DFT results

At the r2SCAN level, Mg2Co3Ni (space group No. 166) shows a states at the Fermi level per eV per atom of its element (Co 3d) of 0.87 and a states at the Fermi level per eV per atom of its element (Ni 3d) of 0.66.

According to r2SCAN, CuMnSnS4 (space group No. 74) has a rms displacement at 298 K (Cu, a) of 0.116 Å, a rms displacement at 298 K (Cu, b) of 0.106 Å, a rms displacement at 298 K (Cu, c) of 0.111 Å, a rms displacement at 298 K (Mn, a) of 0.089 Å, a rms displacement at 298 K (Mn, b) of 0.094 Å and a rms displacement at 298 K (Mn, c) of 0.094 Å.

At the r2SCAN level, Hf4AuZn (space group No. 123) shows an interband ε2 (3 eV) of 19 and an interband ε2 (5 eV) of 7.4.

According to HSE06, Sr4Nb2O9 (space group No. 1) has a computed band gap of 4.59 eV.

According to r2SCAN, BiF3 (space group No. 63) has a hole mass (along c) of 2.1 m_e, a hole mass (along a) of 4.4 m_e and a hole mass (along b) of 5.7 m_e.

At the HSE06 level, the random-alloy phase of Ge0.938Pb0.062Se (space group No. 62) shows a computed band gap of 1.40 eV.

At the r²SCAN+rVV10 level, In2Se3 (space group C2/m) shows a computed band gap of 0.66 eV. As measured, In2Se3 (α) has a band gap of 1.2 eV.

According to r²SCAN+rVV10, BaCuBi (space group No. 194) has a states at the Fermi level of 0.036 per eV per atom.

According to r2SCAN, Ni11As8 (space group P41212) has a states at the Fermi level per eV per atom of its element (Ni 3d) of 0.50, a states at the Fermi level per eV per atom of its element (As 4s) of 0.068 and a states at the Fermi level per eV per atom of its element (As 4p) of 0.32.

At the r²SCAN+SOC level, AgGaTeSe (space group No. 9) (remark: The undoped crystal's own electrons and holes change the coefficient by 10 μV/K or more up to 10¹⁸ per cm³ at 900 K, and the second set's often at heavier doping and lower temperature too. Those values hang on the gap, and on giving electrons and holes the same relaxation time. r2SCAN usually makes a gap too narrow. HSE06 gives these bands a gap of 1.20 eV) shows a undoped conductivity over relaxation time (best conducting, 600 K) of 0.0028 ×10¹⁸ per Ω m s, a undoped conductivity over relaxation time (best conducting, 900 K) of 0.055 ×10¹⁸ per Ω m s, a undoped conductivity over relaxation time (second, 600 K) of 0.0023 ×10¹⁸ per Ω m s, a undoped conductivity over relaxation time (second, 900 K) of 0.048 ×10¹⁸ per Ω m s, a undoped conductivity over relaxation time (third, 600 K) of 0.0023 ×10¹⁸ per Ω m s and a undoped conductivity over relaxation time (third, 900 K) of 0.047 ×10¹⁸ per Ω m s.

According to r2SCAN, MgNb2Ru3 (space group No. 123) has a nearest neighbours (Nb–Ru) of 2.62 Å and a nearest neighbours (Mg–Ru) of 2.80 Å.

According to HSE06, CsNO2 (space group Imm2) has a computed band gap of 4.44 eV.

At the r²SCAN+U level, Ca2Ni3O8 (space group C2/m) shows a rms displacement along one axis at 0 K (Ca) of 0.045 Å, a rms displacement along one axis at 0 K (Ni) of 0.033 Å and a rms displacement along one axis at 0 K (O) of 0.052 Å.

According to r²SCAN shifted to the HSE06 gap, Ba3Pt2ZrO9 (space group No. 194) has an onset of direct absorption at 1 per μm of 3.76 eV, a computed onset above band gap of 0.06 eV, an onset of direct absorption at 10 per μm of 4.28 eV, a direct absorption at 589 nm of 0.00 per μm and an efficiency of an ideal solar cell 0.5 μm thick by direct absorption of 0.4 %.

At the r²SCAN+rVV10 level, Nb3TeI7 (space group P63mc) shows a layer spacing in the crystal of 6.97 Å and a shortest contact between layers of 3.80 Å.

At the r2SCAN level, amorphous Zr0.8Ca0.2O1.8 on 4H-SiC (remark: a learned potential made the glass) shows an insulator density of 4.747 g/cm³ and an insulator's optical permittivity of 4.110.